First-principles data

Compound  Space group  System  Theory  Result
L12 TaRh3  Pm-3m, no. 221  Nb substituting for Rh (NbRh), substituted fraction x = 1/24  PBEsol  substitutional energy 0.98 eV
CeZnPN  R-3m, no. 166  -  r2SCAN  r2SCAN-calculated gap in the absence of spin-orbit effects 0.61 eV
CaAl4As4S  P63mc, no. 186  -  r2SCAN  ρ 3.45 g/cm³; decomposition energy (negative if stable) 50 meV/atom; cohesive energy E_c 4.03 eV atom⁻¹
CoHPO4·H2O  R-3, no. 148  -  r2SCAN+U  ab-plane hole mass 21 m_e; c-axis hole effective mass 7.3 m_e